r2SCAN+rVV10 predicts that Ca2Ga2O2Se3 [P-3m1] has an electric field gradient V_zz at Ca of 1.59 ×10²¹ V/m², a Ca quadrupolar asymmetry parameter η_Q of 0.00, an unsigned quadrupole coupling constant (QCC) of Ca of 1.57 MHz, a highest ν_NQR(Ca) of 0.337 MHz, an electric field gradient V_zz at Ga of -11.3 ×10²¹ V/m² and a Ga quadrupolar asymmetry parameter η_Q of 0.00.

PBEsol+SOC gives RhPtSb2 [P-3m1] an ω_p (E ∥ a) of 6.1 eV and a ħω_p,c of 5.5 eV.

DFT-r2SCAN gives SrRuGe3 [P63/mmc] a DOS at the Fermi level of 0.17 per eV per atom.

DFT-r2SCAN gives As2 S1 Sr4 [I4̄2d] a formation enthalpy of -1.66 eV/atom.